Calculated properties

Formula & Space group & Theory & Result \\
\hline
L12 Pd$_{3}$Pt & - & DFT (PBE) & unit cell volume 61.40 Å³; number of formula units Z 1 \\
HfMo$_{2}$S$_{8}$ & No. 164 & r2SCAN+D3(BJ) & unit cell volume (11 atoms) 273.6 Å³; volume per atom 24.88 Å³ \\
KLaRu$_{2}$S$_{6}$ & No. 123 & MACE-MPA-0 (machine-learned potential) & unit cell volume 206.9 Å³; number of atoms in the cell 10 \\
RbKHgSb & No. 164 & r2SCAN meta-GGA & unit cell volume 309.9 Å³; number of atoms in the cell 8 \\